First-principles data

HgBiAs(11-20) surface [R3m], thickness t = 6.0 Å; HSE12s+SOC (remark: doubtful: this k-mesh is coarse for a metal); surface ionization energy: 4.63 eV
Cu2ZnSnS4 [Pmn21], Zn vacancy, in the growth that favours it most; r²SCAN with HSE06 band edges (remark: further charges may be stable); formation energy (charge 0, Fermi level at VBM): 2.18 eV; formation energy (charge -2, Fermi level at VBM): 2.48 eV
Ca4SbI5 [C2/m]; r²SCAN with spin–orbit coupling; SOC-induced valence-band spin splitting: 0.00 meV; valence-band spin-splitting constant: 0.00 eV Å; conduction band spin-splitting energy: 0.00 meV; coefficient α of the linear-in-k spin splitting in the conduction band: 0.00 eV Å
FeNiRh4Ga2 [P4/mmm]; DFT-r2SCAN; minimum Fe–Rh interatomic distance: 2.57 Å; minimum Rh–Ga interatomic distance: 2.57 Å; minimum Ni–Rh interatomic distance: 2.58 Å
cubic ScAl3(100) deposited on cubic AuZn(110); r²SCAN+rVV10; ideal work of separation: 2.47 J/m²; smallest cross-interface atomic separation: 2.49 Å; Φ(ScAl3) − Φ(AuZn): -1.10 eV
fcc Co(100) deposited on tetragonal TiAl3(001); r²SCAN+rVV10; ideal work of separation: 4.27 J/m²; smallest cross-interface atomic separation: 2.40 Å
ZnWN2 [P63/mmc]; DFT-r2SCAN; one-dimensional r.m.s. amplitude of vibration of zinc atoms at 298 K: 0.079 Å; one-dimensional r.m.s. amplitude of vibration of tungsten atoms at 298 K: 0.041 Å; one-dimensional r.m.s. amplitude of vibration of nitrogen atoms at 298 K: 0.060 Å
LaSc2ZrO [P4/mmm]; DFT-r2SCAN; spin polarization P at the Fermi energy: -35 %
MgY3Sc3Se8 [R-3m], neutral point defect V_Y, 30-atom supercell, elemental reference states; DFT-r2SCAN; defect formation enthalpy ΔH_f: 1.69 eV
SrMgB2O5 [P21/c], self-trapped hole; DFT-r2SCAN; polaron self-trapping energy: 1.12 eV; E_t − E_v: 2.63 eV; strain energy of the distorted lattice: 1.51 eV; hopping barrier: 0.05 eV
Er3CuAl3Ge2(11-21) surface [P-62m]; DFT-r2SCAN; surface energy γ: 1.28 J/m²
δ-NbN(100) deposited on tetragonal AgAlSe2(101); r²SCAN+rVV10 (remark: this method failed a lab check: work of separation); ideal work of separation: 1.33 J/m²